- AlB6N4P3 [R3m]: r2SCAN formation energy per atom -0.51 eV/atom
- La3Pt2ZnIn3 [P-62m]: r2SCAN interband part of Im ε(ω) at a photon energy of 3 eV 12, interband part of Im ε(ω) at a photon energy of 5 eV 7.2